Computed values

Sn3CuSc3 (C2/m, No. 12); r2SCAN; ΔE_hull 83 meV/atom; cohesive energy of the solid 4.25 eV per atom; D(EF) 0.58 per eV per atom; unrenormalised electronic heat capacity coefficient 9.59 mJ/(mol K²); crystallographic density Dx 6.05 g/cm3; formation energy per atom including spin-orbit coupling -0.576 eV per atom
Ag2Pd6B (Fm-3m, No. 225); r2SCAN; ΔE_hull 0.0 meV/atom; cohesive energy of the solid 4.26 eV per atom; D(EF) 0.30 per eV per atom; unrenormalised electronic heat capacity coefficient 6.30 mJ/(mol K²); crystallographic density Dx 10.83 g/cm3